Computed values

| Crystal | Symmetry | Method | Result |
|---|---|---|---|
| Mo₃Au₂ | I4/mmm, no. 139 | PBEsol | volume of the unit cell (10 atoms) 159.8 Å³; volume per atom 15.98 Å³ |
| CoPd₅Cu₆Sn₄ | Fmmm, no. 69 | r2SCAN | conventional cell volume (Z = 4) 950.6 Å³ |
| Cs₄NiO₄ | I4̄, no. 82 | r2SCAN+U | volume of the conventional unit cell 440.6 Å³; number of atoms in the cell 18; volume per atom 24.48 Å³ |
| Nb₃W₅ | Im3̄m, no. 229 | HSE06 | cell volume (Z = 2) 262.4 Å³ |
| CaPdAg₄ | F4̄3m, no. 216 | r2SCAN | unit cell volume (Z = 4) 460.9 Å³ |
| BeHBO3 | P1 | r2SCAN0 | volume of the unit cell (6 atoms) 40.68 Å³; volume per atom 6.780 Å³ |
| BaMg₂GaO₄F | I4/mcm, no. 140 | SevenNet-l3i5+D3(BJ) (machine-learned potential) | unit-cell volume 431.7 Å³; number of formula units Z 4 |
| FeGaV2O8 | C2/m | r2SCAN+U | cell volume 280.8 Å³; number of atoms in the cell 24 |
| HfZr₃N₄ | Pm3̄m, no. 221 | PBEsol | volume of the conventional unit cell 93.50 Å³; number of atoms in the cell 8; volume per atom 11.69 Å³ |
| LaEr₃CO₄ | Cmc2₁, no. 36 | PBE | unit-cell volume (36 atoms) 540.7 Å³ |
| RbGaSi7Te12 | P1 | HSE06 | unit cell volume 965.2 Å³; number of formula units Z 1 |
| Mg₄Co | Ibam, no. 72 | PET-OMat-S (machine-learned potential) | conventional cell volume 397.0 Å³; number of formula units Z 4 |
| MgYCo4 | F-43m | PBEsol | cell volume 330.5 Å³; number of formula units Z 4; volume per atom 13.77 Å³ |
| In4Al2P3Sb3 | Cm | PET-OMat-S (machine-learned potential) | cell volume V 696.1 Å³; number of atoms in the cell 24; volume per atom 29.00 Å³ |
| vacancy-ordered double perovskite Rb₂HfCl₆ | - | r2SCAN | cell volume V 1044 Å³; number of formula units Z 4 |
| TaAu5 | C2/m | PBEsol | cell volume (Z = 2) 205.4 Å³ |